Computed values

Compound; Space group; Method; Result
infinite-layer SrCuO2; P4/mmm; r2SCAN; unit cell volume (Z = 1) 52.64 Å³
MgAl₂Se₄ spinel; -; PBEsol; cell volume (56 atoms) 1236 Å³
Sr2TiMoO6; C2/m; r2SCAN+U; "conventional cell volume 248.2 Å³; number of atoms in the cell 20"
SrMgPd2; R-3m; r2SCAN+SOC; "unit-cell volume (hexagonal axes) 278.6 Å³; number of atoms in the cell 12"
hexagonal Hf₂GaN; No. 194; r2SCAN; unit cell volume (8 atoms) 123.0 Å³
K2SeBr2Cl4; I4/m; r2SCAN+rVV10; "volume of the unit cell (Z = 2) 496.4 Å³; volume per atom 27.58 Å³"
BaSrMgH6; P3m1; r2SCAN; "conventional cell volume (Z = 1) 118.1 Å³; volume per atom 13.12 Å³"
rhombohedral K₂ClBr; No. 166; PBE; "volume of the unit cell (hexagonal axes) 419.8 Å³; number of atoms in the cell 12; volume per atom 34.99 Å³"